First-principles data

Calculations on intermetallic BaPd$_{3}$Bi (Imma) with r²SCAN+rVV10 yield a ρλ product along the least favorable axis of 26.9 ×10⁻¹⁶ Ω m².

With DFT-r2SCAN, we obtain for intermetallic Mg$_{2}$Pd$_{4}$Ga$_{3}$ (C2/m) an atomic volume of 16 Å³ per atom.

Calculations on RbAgC2 (P4/mmm) with DFT-HSE06 yield a computed widest DOS gap near the Fermi level E$_{F}$ of 3.640 eV and a computed energy of the lowest unoccupied state relative to the highest occupied state of 3.640 eV.

Calculations on intermetallic FePt$_{6}$Au (I4/mmm) with PBEsol+DMFT yield a computed VBM–CBM gap of 0.0 eV.

With r²SCAN+rVV10, we obtain for C$_{12}$H$_{12}$BiI$_{3}$N$_{2}$ (P$\bar{1}$) an avg. Bader charge (N) of -1.37 e, an avg. Bader charge (H) of 0.07 e, an avg. Bader charge (C) of 0.17 e, an avg. Bader charge (Bi) of 1.38 e and an avg. Bader charge (I) of -0.49 e.

With DFT-r2SCAN, we obtain for Ni2CuGe4 (R-3m) a 450 nm reflectance of 59 %, a 550 nm reflectance of 57 %, a 633 nm reflectance of 61 % and a 650 nm reflectance of 62 %.

Calculations on magnesium mercury telluride (Mg$_{2}$HgTe$_{3}$) (Cc) with r²SCAN+rVV10 and r²SCAN yield a piezoelectric stress coefficient e$_{33}$ maximized over crystal orientation of 0.16 C m⁻², a max. longitudinal piezo coefficient d of 4.2 pC/N, a max. piezo charge constant d (shear mode) of 7.2 pC/N, an abs(d$_{h}$) of 0.2 pC/N, a largest longitudinal piezoelectric voltage constant of 45.9 mV m/N and a largest squared thickness coupling factor of 0.4 %.

Calculations on cadmium bismuth antimonide (CdBiSb) (P1) with r²SCAN+rVV10 yield a Cd 4d contribution to N(E$_{F}$) in states per eV per Cd atom of 0.007, a Bi 6s contribution to N(E$_{F}$) in states per eV per Bi atom of 0.026, a Bi 6p contribution to N(E$_{F}$) in states per eV per Bi atom of 0.46, a Sb 5s contribution to N(E$_{F}$) in states per eV per Sb atom of 0.037 and a Sb 5p contribution to N(E$_{F}$) in states per eV per Sb atom of 0.37.

Calculations on Li3Pm2DyTe6 (No. 12) with r²SCAN+rVV10 shifted to the HSE06 gap yield a refractive index n (λ → ∞) of 2.79, an optical dielectric constant of 7.79, a n at 589 nm of 3.23, a Δn (long-wavelength limit) of 0.127, a Δn at 589 nm of 0.252 and a direct-transition absorption onset at α = 1 × 10⁴ cm⁻¹ of 2.67 eV.

Calculations on the Cu–In complex (Cu$_{Ga}$–In$_{Ga}$) in gallium(III) arsenide (GaAs) with DFT-HSE06 yield a total magnetization for charge state q = 0 of 2 Bohr magnetons, a total magnetization for charge state q = -1 of 1 Bohr magnetons and a total magnetization for charge state q = -2 of 0 Bohr magnetons.

With DFT-r2SCAN, we obtain for magnesium zinc phosphide (Mg$_{2}$ZnP$_{2}$) (P3m1) a high-frequency edge of the phonon DOS of 408 cm⁻¹, a highest LO phonon frequency at Γ of 408 cm⁻¹, a ⟨ω$_{ph}$⟩ of 216 cm⁻¹, a T$_{D}$ derived from the average phonon frequency of 414 K, a maximum phonon gap width Δω$_{max}$ of 7 cm⁻¹ and a ZPE of 40.1 meV atom⁻¹.

With TPSS, we obtain for Mn$_{3}$GeSn$_{2}$ (P6/mmm) (opposite spins on successive (0001) layers) a net spin moment of 0.0 Bohr magnetons per atom.

With r²SCAN+rVV10, we obtain for Ti$_{6}$O (0001) [P$\bar{3}$1c] covered by ZrMo$_{2}$ (111) [Fd$\bar{3}$m] a W$_{sep}$ of 5.87 J m⁻², a shortest interatomic distance across the interface of 2.79 angstrom and a junction contact potential of 0.29 eV.

With r²SCAN+D4, we obtain for calcium lanthanum silver fluoride (Ca$_{2}$LaAgF$_{8}$) (I4/mmm) a lowest Γ-point phonon frequency excluding acoustic modes (imaginary reported as negative) of 94.25 cm⁻¹, a ⟨ε$_{∞}$⟩ of 2.421, a long-wavelength index of refraction (isotropic average) of 1.556 and a refractive index difference n$_{e}$ − n$_{o}$ of 0.003.

Calculations on paired Ba-on-Mo and Mo-on-Ba antisites in barium molybdenum selenide (BaMo$_{3}$Se$_{3}$) (P6$_{3}$/m) (charge: 0) with DFT-r2SCAN (remark: ends as another defect, in which an exchanged atom lies far from the site that it was given) yield a defect formation energy E$_{form}$ of a closely spaced antisite pair of 7.47 eV.

With r²SCAN+U, we obtain for cesium lead manganese fluoride (Cs$_{2}$PbMnF$_{6}$) (Fm$\bar{3}$m) a CBM effective mass of 2.70 m_e.

Calculations on TiP2S6 (Fdd2) with DFT-r2SCAN (remark: signs depend on the cell's orientation) yield a SHG coefficient d$_{33}$ of 43.8 pm/V, a SHG coefficient d$_{32}$ of -38.0 pm/V and a SHG coefficient d$_{31}$ of -7.36 pm/V.

With DFT-r2SCAN, we obtain for magnesium gallium nitride (Mg$_{4}$Ga$_{2}$N) (I4$_{1}$/amd) a 450 nm reflectance of 60 %, a 550 nm reflectance of 57 %, a 633 nm reflectance of 54 % and a 650 nm reflectance of 54 %.

With DFT-r2SCAN, we obtain for SrAg2Se2 (R-3m) a density of states effective mass for electrons of 0.11 m_e, a N$_{C}$ (300 K) of 8.9e+17 cm⁻³, an energy of the next conduction band above the lowest one of 2.88 eV, a m$_{h}$ of 0.41 m_e, a density of states effective mass of holes of 1.1 m_e and a VB effective density of states at 300 K of 3e+19 cm⁻³.

Calculations on the (01$\bar{1}$2) face of tantalum carbide (Ta$_{4}$C$_{3}$) (R3m) (Ta termination above Ta and 2 C) with DFT-r2SCAN yield a work function φ of 4.3 eV.

Calculations on electrons in the conduction band of bismuth tantalum oxide (Bi$_{4}$Ta$_{2}$O$_{11}$) (P$\bar{1}$) with HSE06 with spin–orbit coupling yield a Seebeck coefficient S at T = 600 K and doping concentration 1e+18 cm⁻³ of -707 μV K⁻¹, a Seebeck coefficient S at T = 600 K and doping concentration 1e+19 cm⁻³ of -509 μV K⁻¹, a Seebeck coefficient S at T = 600 K and doping concentration 1e+20 cm⁻³ of -312 μV K⁻¹ and a Seebeck coefficient S at T = 600 K and doping concentration 1e+21 cm⁻³ of -125 μV K⁻¹.

With DFT-r2SCAN, we obtain for Si3CN4 (Pm) a formation energy per atom of -0.5 eV/atom.

Calculations on potassium indium oxide (K$_{6}$InO$_{4}$) (P6$_{3}$mc) with DFT-r2SCAN yield a ρλ product along the least favorable axis of 660 ×10⁻¹⁶ Ω m².

With DFT-r2SCAN, we obtain for the (10$\bar{1}$0) face of SrRhTeO$_{6}$ (P$\bar{3}$1c) (Te (out of RhTe) termination above a half-occupied layer of O, a half-occupied layer of O, Rh (out of RhTe) and Sr$_{2}$O$_{4}$, from the bulk band edges) a VBM depth below vacuum of 5.6 eV.

Calculations on C$_{7}$H$_{5}$N$_{3}$O$_{6}$ (P$\bar{1}$) with r²SCAN+rVV10 yield a density of states effective mass for electrons of 5.7 m_e, a N$_{C}$ (300 K) of 3.4e+20 cm⁻³, an energy of the next conduction band above the lowest one of 0.05 eV, a m$_{h}$ of 8.1 m_e, a density of states effective mass of holes of 10 m_e and a VB effective density of states at 300 K of 8e+20 cm⁻³.

Calculations on strontium metasilicate (SrSiO$_{3}$) (R$\bar{3}$c) with DFT-r2SCAN yield a Si 3p electron count per atom (filled states) of 0.9, a band center ε_3p − E$_{VBM}$ of occupied Si states of -3.65 eV, an O 2p electron count per atom (filled states) of 5.2 and a band center ε_2p − E$_{VBM}$ of occupied O states of -1.94 eV.

With PET-OMAD-S (machine-learned potential), we obtain for Pb$_{2}$Hg$_{4}$Se$_{3}$S$_{3}$ (P1) an atomic volume of 29 Å³ per atom.

With linear response in r²SCAN, we obtain for intermetallic Ta$_{2}$Co (I4/mcm) an electron-phonon coupling constant λ (r2SCAN) of 0.54.

With DFT-r2SCAN, we obtain for intermetallic Sr$_{3}$PdCu (P2$_{1}$/m) a bulk modulus of 24 GPa.

Calculations on potassium silver copper fluoride (KAgCuF$_{6}$) (C2/c) with r²SCAN+rVV10 yield a formation energy per atom of -1.9 eV/atom.

Calculations on bismuth copper oxide (BiCu$_{2}$O$_{4}$) (I4$_{1}$/a) with r²SCAN+rVV10 yield a shear modulus G of 49 GPa and an elastic modulus (E) of 133 GPa.

Calculations on hexagonal LaCl3 (P63/m) with r²SCAN+rVV10 yield a lanthanum phonon band centre of 112 cm⁻¹ and a chlorine phonon band centre of 175 cm⁻¹.